DFT results

With r²SCAN with hybrid band edges, we obtain for the a-B0.9Nb0.1O1.6/4H-SiC insulator-semiconductor interface (remark: a learned potential made the glass; this method failed a lab check: barrier for electrons) a conduction band offset Ec(B0.9Nb0.1O1.6) − Ec(4H-SiC) of 1.331 eV.
Calculations on the LuIr2(111)/MgSe2(100) contact with r²SCAN+rVV10 with HSE06 band edges (remark: this method failed a lab check: a barrier's change between two metals on one substrate) yield an n-type Schottky barrier of 1.46 eV and a p-type Schottky barrier of 1.21 eV.
Calculations on the Ir(001)/Sc2Si2O7(111) interface with r²SCAN+rVV10 with HSE06 band edges yield an n-type Schottky barrier of 2.70 eV.
With r²SCAN with HSE06 band edges, we obtain for a TiSi2 contact on β-Ga2O3(001) (remark: this method failed its lab check) an n-type Schottky barrier of -0.02 eV and a p-type Schottky barrier of 4.20 eV.
With r²SCAN with HSE06 band edges, we obtain for Nb5Si3 on GaN(000-1) (remark: this method failed its lab check) an n-type Schottky barrier of 0.63 eV and a p-type Schottky barrier of 2.52 eV.
Calculations on P213 CoSi(110) on Pnma LaYO3(001) with r²SCAN+rVV10 with HSE06 band edges (remark: this method failed a lab check: a barrier's change between two metals on one substrate) yield an n-type Schottky barrier of 2.62 eV and a p-type Schottky barrier of 3.73 eV.
Calculations on the Mo(111)/Sr3P4(010) contact with r²SCAN+rVV10 with HSE06 band edges (remark: this method failed a lab check: a barrier's change between two metals on one substrate) yield an n-type Schottky barrier of 0.412 eV and a p-type Schottky barrier of 1.09 eV.
Calculations on a ScRu contact on Ga2AsP(001) with r²SCAN with HSE06 band edges (remark: this method failed its lab check) yield an n-type Schottky barrier of 0.80 eV and a p-type Schottky barrier of 1.01 eV.
Calculations on La in place of Co at the interface of CoSi2(001) on Si(001), sevenfold (1.69×10¹⁴ per cm²) with HSE06 (remark: another sort of site lies lower; an idealized interface; the same calculation in r2SCAN failed its lab check) yield a barrier height for electrons (ΦB,n) of 0.19 eV and a ΦBp of 0.96 eV.
Calculations on substitutional N on the Si site at the C54-TiSi2(111)/Si(001) interface (1.12·10¹⁴ at./cm²) with HSE06 (remark: another sort of site lies lower; an idealized interface; the same calculation in r2SCAN failed its lab check) yield a barrier height for electrons (ΦB,n) of 0.59 eV and a ΦBp of 0.56 eV.
With r²SCAN+rVV10 with HSE06 band edges, we obtain for the Co2MnGa(110)/GaAs(110) contact (remark: this method failed a lab check: a barrier's change between two metals on one substrate) an n-type Schottky barrier of 0.437 eV and a p-type Schottky barrier of 0.869 eV.
With r²SCAN with HSE06 band edges, we obtain for a Ti3AlC2 contact on Si(001) (remark: this method failed its lab check) an n-type Schottky barrier of 0.25 eV and a p-type Schottky barrier of 0.87 eV.
With r²SCAN+rVV10 with HSE06 band edges, we obtain for the Ti3O(10-10)/AlGaN2(010) [wurtzite (10-10)] contact (remark: this method failed a lab check: a barrier's change between two metals on one substrate) an n-type Schottky barrier of 1.18 eV and a p-type Schottky barrier of 3.21 eV.
With r²SCAN with HSE06 band edges, we obtain for a TiNi contact on Si(001) (remark: this method failed its lab check) an n-type Schottky barrier of 0.31 eV and a p-type Schottky barrier of 0.81 eV.
Calculations on a Sc3Si5 contact on GaN(10-10) with r²SCAN with HSE06 band edges (remark: this method failed its lab check) yield an n-type Schottky barrier of 0.85 eV and a p-type Schottky barrier of 2.30 eV.
With r²SCAN+rVV10 with HSE06 band edges, we obtain for the monoclinic MoO2(10-1)/RuAs2(010) contact (remark: this method failed a lab check: a barrier's change between two metals on one substrate) an n-type Schottky barrier of -0.02 eV and a p-type Schottky barrier of 1.02 eV.
With r²SCAN with HSE06 band edges, we obtain for a TiN contact on BAs(110) (remark: this method failed a lab check: a barrier's change between two contacts on one III–V crystal; this method failed a lab check: a barrier's change between two nitrides or other such compounds on Si or Ge) an n-type Schottky barrier of 1.36 eV and a p-type Schottky barrier of 0.40 eV.
With r²SCAN+rVV10 with HSE06 band edges, we obtain for monolayer GaTe supported on Ru(10-11) (remark: this method failed a lab check: a barrier's change between two contacts, against spectra) an n-type Schottky barrier of 0.756 eV and a p-type Schottky barrier of 1.366 eV.
With r²SCAN+rVV10 with HSE06 band edges, we obtain for the PtSi(100)/4H SiC(0001)A contact (remark: this method failed a lab check: a barrier's change between two metals on one substrate) an n-type Schottky barrier of 1.84 eV and a p-type Schottky barrier of 1.30 eV.
Calculations on the HfN(100)/KTbS2(10-11) contact with r²SCAN+rVV10 with HSE06 band edges (remark: this method failed a lab check: a barrier's change between two metals on one substrate; 4f levels left out) yield an n-type Schottky barrier of 0.28 eV and a p-type Schottky barrier of 2.86 eV.
Calculations on ZrGe on GaAs(110) with r²SCAN with HSE06 band edges (remark: this method failed its lab check) yield an n-type Schottky barrier of 0.65 eV and a p-type Schottky barrier of 0.58 eV.
With r²SCAN+rVV10 with HSE06 band edges, we obtain for monolayer MoSe2 on Ta2Se (remark: this method failed a lab check: a barrier's change between two contacts, against spectra) an n-type Schottky barrier of 0.275 eV and a p-type Schottky barrier of 1.53 eV.
Calculations on the a-Ti0.8Ta0.2O2.1/InSb insulator-semiconductor interface with r²SCAN with hybrid band edges (remark: a learned potential made the glass; this method failed its lab check) yield a conduction band offset Ec(Ti0.8Ta0.2O2.1) − Ec(InSb) of 1.796 eV and a valence band offset Ev(InSb) − Ev(Ti0.8Ta0.2O2.1) of 3.053 eV.
Calculations on a VPt contact on AlGaAs2(001) with r²SCAN with HSE06 band edges (remark: this method failed its lab check) yield an n-type Schottky barrier of 1.00 eV and a p-type Schottky barrier of 0.74 eV.